Computed values

trigonal TiPt₃S₈ in P3̄m1 was studied in rVV10 (remark: doubtful: the gap is so narrow that the bands may be crossed or inverted), where its calculated direct band gap equals 0.118 eV. monoclinic Li₃YBi₂S₆ in C2/m was studied in r²SCAN, where its enthalpy of formation equals -1.27 eV/atom. Within r2SCAN+rVV10, monoclinic Ba₃OS₂ in C2/c is found to have a ΔE_hull of 107 meV atom⁻¹, a cohesive energy of 5.08 eV/atom and a ρ_calc of 4.51 g/cm3. tetragonal CdSnO₂ in I4̄2d was studied in HSE06, where its calculated E_g equals 0.00 eV. CoFeCrO4 in P4122 was studied in r2SCAN+U, where its mean atomic volume equals 10.6 Å^3/atom. The (001) surface of LiLa(CN2)2 in P21/m was studied in r2SCAN+rVV10, where its surface ionization energy equals 6.41 eV. Within r²SCAN, monoclinic Y₆SbP₃S₂ in C2/m (remark: metallic, and in good metals electrons carry most of the heat) is found to have a ratio of bulk modulus to shear modulus of 1.48, a longitudinal speed of sound of 5.82 km s⁻¹, a shear sound velocity of 3.47 km s⁻¹, an average elastic wave velocity v_m of 3.84 km s⁻¹, a T_D of 399 K and a theoretical minimum κ_L of 0.86 W/m-K. Within r²SCAN, tetragonal ScHf₂Rh₃ in P4/mmm is found to have a width of the photon-energy range with hyperbolic dispersion of 0.00 eV and an average interband ε₂ between 800 and 2500 nm of 17. tetragonal BaSr₄Co₂N₄ in P4/ncc was studied in r²SCAN, where its max. atomic-sphere spin moment m_s equals 1.59 μB and its energy of the lowest competing magnetic order relative to the lowest altermagnetic order equals -0.3 meV per magnetic atom. monoclinic K₂AgFeCl₆ in P2₁/c was studied in HSE06, where its magnitude of the largest Fe magnetic moment within atomic spheres equals 4.10 μB. LiSiON in Pca21 was studied in r²SCAN, where its E_nonpolar − E_polar equals 185 meV atom⁻¹. cubic Cs₃Pb₄Cl₁₂ in Im3̄ was studied in r2SCAN+rVV10, where its zz component of the Cs electric-field-gradient tensor in its principal axis system equals -3.39 ×10²¹ V/m², its EFG asymmetry (Cs) equals 0.59, its magnitude of the Cs quadrupole coupling constant equals 0.281 MHz, its highest Cs NQR frequency equals 0.058 MHz, its zz component of the Pb electric-field-gradient tensor in its principal axis system equals 5.11 ×10²¹ V/m² and its EFG asymmetry (Pb) equals 0.00. Within r²SCAN, hexagonal Y₃(SeO₃)₄F in P6₃ (at 300 kelvin) is found to have a wavenumber below which vibrational modes carry 50% of the heat current of 32 cm^-1 and a wavenumber below which vibrational modes carry 90% of the heat current of 144 cm^-1. tetragonal HfMn₂P₂ in I4/mmm was studied in RPA@r2SCAN, where its enthalpy of formation equals -0.74 eV/atom. Mg8CoGa2 in C2/m was studied in r²SCAN, where its N_3d(E_F) of Co in states/(eV·Co atom) equals 0.75, its N_4s(E_F) of Ga in states/(eV·Ga atom) equals 0.038 and its N_4p(E_F) of Ga in states/(eV·Ga atom) equals 0.62. TiTa3Co8Ga3Si in Pm-3m was studied in r²SCAN, where its mean atomic volume equals 12.7 Å^3/atom. Within PBEsol, orthorhombic FePtNi₁₄ in Amm2 ((100) in-plane biaxial strain of -0.75%) is found to have an a of 8.133 Å, a lattice constant b of 4.935 Å, a cell parameter along the c axis of 8.527 Å, a ρ_calc of 10.41 g/cm3, a mean nearest-neighbor separation of 2.446 Å and a min. Fe–1NN distance of 2.455 Å. AsOF in P21 was studied in r2SCAN+rVV10 and r2SCAN, where its conduction-band Fröhlich electron–phonon coupling constant equals 3.05, its polaron binding energy E_pol (electron) equals 191 meV, its electron-polaron mass m_pol equals 3.2 m0, its α_h equals 3.39, its hole polaron binding energy equals 214 meV and its polaron mass for holes equals 4.5 m0. orthorhombic La₂U₂S₉ in Pmma was studied in r²SCAN, where its magnetization equals 0.14 T. cubic HfFeRhIn in F4̄3m was studied in r²SCAN, where its Fe spin moment magnitude (with SOC) equals 2.50 μB. Within r²SCAN, tetragonal W₃Mo₄ in I4/mmm is found to have an electronic DOS at the Fermi energy of 0.52 per eV per atom. Within r²SCAN, cubic Laves phase PuRu₂ is found to have a Re ε_r at 633 nm wavelength of -6.7 and an ε″(633 nm) of 34. Within r2SCAN+rVV10, orthorhombic Ge₄Se₉ in Pca2₁ is found to have a m_h* (∥ b) of 0.71 m0, a m*_h,a of 3.1 m0 and a hole effective mass along the c axis of 14 m0. monoclinic TiWO₅ in Cm was studied in r²SCAN, where its enthalpy of formation equals -2.66 eV/atom.